DFT results

| Crystal | Space group | Method | Mean interband ε″ (800–2500 nm) |
|---|---|---|---|
| Hf3Co2Cu | Cmmm | DFT (r2SCAN) | 27 |